orthorhombic Hf3Ru4Ge4 (hafnium ruthenium germanide) in Immm, #71 was studied in r²SCAN, where its cell volume (22 atoms) equals 357.3 Å³ and its volume per atom equals 16.24 Å³.

SrCd in Pm-3m was studied in SCAN, where its cell volume equals 64.68 Å³ and its number of atoms in the cell equals 2.

Within r²SCAN, Mn3AlC in Pm-3m (remark: doubtful) is found to have a cell volume (5 atoms) of 62.10 Å³.

trigonal BaCd2Sb2 (barium cadmium antimonide) in P-3m1, #164 was studied in GGA-PBE, where its cell volume equals 166.6 Å³ and its number of formula units Z equals 1.

orthorhombic BaBrIO4 in Aea2, #41 was studied in r²SCAN, where its cell volume (28 atoms) equals 572.9 Å³.

orthorhombic PbFe2O4 (lead iron oxide) in Ama2, #40 was studied in r2SCAN+U, where its cell volume (28 atoms) equals 435.7 Å³.

Within BEEF-vdW, NbNiSi in Imma is found to have a cell volume of 159.2 Å³ and a number of formula units Z of 4.

Within PET-OMAD-S (machine-learned potential), monoclinic LaY5Sb6 (lanthanum yttrium antimonide) in C2/m, #12 is found to have a cell volume (Z = 2) of 707.6 Å³.

GdNi7O12 in Im-3 was studied in r²SCAN, where its cell volume (Z = 2) equals 367.2 Å³.

Within r2SCAN+D3(BJ), cubic antiperovskite Ca3OSn is found to have a cell volume of 110.4 Å³ and a number of formula units Z of 1.

rhombohedral BiRbSeTe in R3m, #160 was studied in HSE06, where its cell volume (hexagonal axes, Z = 3) equals 425.5 Å³ and its volume per atom equals 35.45 Å³.

Zn2GeTe4 in C2 was studied in r²SCAN, where its cell volume (14 atoms) equals 424.3 Å³.

LiNbO3-type lithium osmate was studied in r²SCAN, where its cell volume (hexagonal axes) equals 294.0 Å³ and its number of atoms in the cell equals 30.

monoclinic KLa2TaO6 (potassium lanthanum tantalum oxide) in C2/m, #12 was studied in r²SCAN, where its cell volume (40 atoms) equals 632.4 Å³.

cubic Li-Sc-Au-Al compound LiScAuAl in F-43m, #216 was studied in HSE06, where its cell volume equals 262.6 Å³ and its number of atoms in the cell equals 16.

monoclinic CdCu2Se3SnTe in Cm, #8 was studied in HSEsol, where its cell volume (16 atoms) equals 403.2 Å³.